Simulation summary

compound	symmetry	functional	remark	magnetic moment [μB/atom]
F8 Hf7 O10	P2₁/m	HSE	-	0.00
O4 Ti1 V1	I4₁md	r2SCAN+U	the magnetic order is undecided	0.17
I3 Na1 Y1	P6̄c2	r2SCAN+rVV10	-	0.00
P1 Pd2 Ra1	P4/nmm	r2SCAN+rVV10	-	0.00
kagome-staircase nickel orthovanadate	-	r2SCAN+U	the magnetic order is undecided	0.15
Cs4 Fe3 O12	P1̄	r2SCAN+U	the magnetic order is undecided	0.20
Ga1 O6 Sb1 Sr2	C2/m	r²SCAN	-	0.00
IO3	P-1	r2SCAN+rVV10	-	0.00